DFT results

Q: What does r²SCAN give for Sc3Zr3MnTe2 (scandium zirconium manganese telluride) (space group #189)?
A: The total magnetic moment is 0.00 μB/formula unit.

Task: estimate the r²SCAN result for the Dy-Th compound DyTh2 (space group #164) (remark: 4f moments left out).
Answer: total magnetic moment 0.00 μB/formula unit

Q: What does optPBE-vdW give for Y2V2O7 (yttrium vanadium oxide) (space group #12) (remark: another spin order may be lower)?
A: The total magnetic moment is 2.00 μB/formula unit.

Q: What does r²SCAN give for LuCuW2O8 (lutetium copper tungsten oxide) (space group #13)?
A: The total magnetic moment is 0.00 μB/formula unit.

Q: What does GGA-PBEsol give for Mn2FeS3 (manganese iron sulfide) (space group #129)?
A: The total magnetic moment is 0.00 μB/formula unit.

Q: What does HSE give for Sr2ZnN2 (strontium zinc nitride) (space group #139)?
A: The total magnetic moment is 0.00 μB/formula unit.

Task: estimate the GGA-PBE result for U3Si2 (triuranium disilicide) (space group #55).
Answer: total magnetic moment 1.78 μB/formula unit

Task: estimate the r2SCAN+rVV10 result for monoclinic cupric oxide (space group #15) (remark: in its own antiferromagnetic order).
Answer: total magnetic moment 0.00 μB/formula unit